First-principles data

formula  symmetry  functional  result
magnesium copper oxide (MgCu$_{4}$O$_{5}$)  I$\bar{4}$  MACE-MPA-0 (machine-learned potential)  unit cell volume (20 atoms) 235.8 Å³; volume per atom 11.79 Å³
PbH$_{2}$CdO$_{2}$Cl$_{2}$  P3m1  MACE-MPA-0 (machine-learned potential)  unit-cell volume (Z = 1) 142.7 Å³